Simulation summary

At the r2SCAN+rVV10 level, RbW2SbO8 (P2/c) shows a volume of the conventional unit cell (Z = 2) of 382.8 Å³.